Calculated properties

According to r2SCAN+U, K₄FeO₄ (P1̄, #2) has an energy offset ΔE to the next same-spin valence band of 0.00 eV.
According to DFT-r2SCAN, Y₂ZnRhO₆ (P2₁/c, #14) has an energy offset ΔE to the next same-spin valence band of 0.00 eV.
According to DFT-r2SCAN, Pu₂Cl₂F₃ (C2/m, #12) has an energy offset ΔE to the next same-spin valence band of 0.00 eV.
According to r2SCAN+U, ZnCrP₂O₇ (P1̄, #2) has an energy offset ΔE to the next same-spin valence band of 0.55 eV.
According to DFT-r2SCAN, AmHf(BO₃)₂ (R3̄c, #167) has an energy offset ΔE to the next same-spin valence band of 0.00 eV.
According to r2SCAN+U, CaCo3(CO3)4 (P1) has an energy offset ΔE to the next same-spin valence band of 0.00 eV.
According to DFT-r2SCAN, CuZn(SO₄)₂ (P2₁/c, #14) has an energy offset ΔE to the next same-spin valence band of 0.04 eV.
According to r2SCAN+U, Cs3ThU2O9 (P3m1) has an energy offset ΔE to the next same-spin valence band of 0.69 eV and a magnitude of the VBM offset between spin channels of 0.68 eV.
According to r2SCAN+U+rVV10, CsMnCl₄ (C2/m, #12) has an energy offset ΔE to the next same-spin valence band of 0.02 eV.
According to DFT-r2SCAN, Na₃Cm₂(BO₃)₃ (Amm2, #38) has an energy offset ΔE to the next same-spin valence band of 0.26 eV.
According to r2SCAN+U, Ba2ZrVO6 (I4/mmm) has an energy offset ΔE to the next same-spin valence band of 1.10 eV.
At the r2SCAN+U level, Cu2FeSbO6 (P1) shows an energy offset ΔE to the next same-spin valence band of 0.15 eV.